Computed values

r²SCAN+U gives high-pressure clinoenstatite (MgSiO₃) an energy relative to the most stable decomposition products of 9 meV per atom.
r²SCAN gives SrInO2(NO2) in P-1 an energy relative to the most stable decomposition products of 86 meV per atom and a cohesive energy per atom of 4.56 eV/atom.
r²SCAN gives Hf₈AgLaCa₂Ba₄O₂₄ in Pm an energy relative to the most stable decomposition products of 51 meV per atom and a cohesive energy per atom of 6.96 eV/atom.